DFT results

Calculations on beta-Ga2Se3 with r2SCAN yield a conventional cell volume (Z = 4) of 505.0 Å³.
Calculations on Ag2Cu3Zn (#123) with PET-OMat-S (machine-learned potential) yield a unit cell volume of 85.15 Å³ and a number of formula units Z of 1.
With LDA, we obtain for SnAs2S2Te2 (#160) a unit cell volume (hexagonal axes) of 499.8 Å³ and a number of formula units Z of 3.
Calculations on C14H17N3O4S (#2) with r²SCAN+rVV10 yield a unit cell volume (78 atoms) of 713.7 Å³.
With LDA, we obtain for Zn5S2SeTe2 (#22) a conventional cell volume of 902.8 Å³ and a number of formula units Z of 4.
With PBEsol, we obtain for LaAl2Si2 (#164) a volume of the conventional unit cell of 106.6 Å³ and a number of atoms in the cell of 5.
With r2SCAN, we obtain for CsNaZr6Co2P4S4 (#166) a cell volume (hexagonal axes) of 1055 Å³, a number of formula units Z of 3 and a volume per atom of 19.53 Å³.
Calculations on GaBN2 (R-3m) with HSE06 yield a volume of the conventional unit cell (hexagonal axes, Z = 3) of 120.7 Å³ and a volume per atom of 10.06 Å³.
Calculations on perovskite-type Sc3InB with CHGNet 0.3.0 (machine-learned potential) yield a unit cell volume (5 atoms) of 101.6 Å³.
With r2SCAN, we obtain for Y2NiCu (#225) a volume of the conventional unit cell (16 atoms) of 318.6 Å³.
With PBEsol, we obtain for La4In3GaO12 (#2) a volume of the conventional unit cell (20 atoms) of 268.7 Å³.
Calculations on AlB2-type CrB2 with SOGGA yield a volume of the conventional unit cell of 21.91 Å³ and a number of formula units Z of 1.
Calculations on CaBi7Cu7TcO8Se8 (#6) with r2SCAN yield a unit-cell volume (32 atoms) of 564.5 Å³ and a volume per atom of 17.64 Å³.
With WC, we obtain for Mg5SnS4Te2 (#156) a conventional cell volume (Z = 1) of 329.4 Å³ and a volume per atom of 27.45 Å³.
With PET-MAD-S 1.6 (machine-learned potential), we obtain for Ti4TaMo3C6 (#1) a cell volume of 163.2 Å³ and a number of formula units Z of 1.
Calculations on Ca3IrAl3Si2 (#189) with MACE-MPA-0 (machine-learned potential) yield a unit cell volume of 179.2 Å³, a number of atoms in the cell of 9 and a volume per atom of 19.91 Å³.